DFT results

Fe3Si (Pm-3m)
functional: r²SCAN
average QTAIM charge of Fe: 0.13 e
average QTAIM charge of Si: -0.39 e

La3YN4 (P2/c)
functional: r²SCAN
average QTAIM charge of La: 1.80 e
average QTAIM charge of Y: 1.98 e
average QTAIM charge of N: -1.85 e

AgTa4S8 (Pm)
functional: r2SCAN+rVV10
average QTAIM charge of Ag: 0.47 e
average QTAIM charge of Ta: 1.80 e
average QTAIM charge of S: -0.96 e

MoRhPt (I4mm)
functional: r²SCAN
average QTAIM charge of Mo: 0.88 e
average QTAIM charge of Rh: -0.32 e
average QTAIM charge of Pt: -0.55 e

CsAl3S5 (P2_1/c)
functional: r2SCAN+rVV10
average QTAIM charge of Cs: 0.85 e
average QTAIM charge of Al: 2.35 e
average QTAIM charge of S: -1.58 e

VWNiIr (Pmmm)
functional: r²SCAN
average QTAIM charge of V: 1.08 e
average QTAIM charge of W: 0.53 e
average QTAIM charge of Ni: -0.32 e
average QTAIM charge of Ir: -1.28 e

Tl3LaNp2Te6 (C2/m)
functional: r2SCAN+rVV10
average QTAIM charge of Tl: 0.49 e
average QTAIM charge of La: 1.71 e
average QTAIM charge of Np: 1.65 e
average QTAIM charge of Te: -1.08 e

Li2UV2S6 (C2/m)
functional: r²SCAN
average QTAIM charge of Li: 0.91 e
average QTAIM charge of U: 2.11 e
average QTAIM charge of V: 1.47 e
average QTAIM charge of S: -1.14 e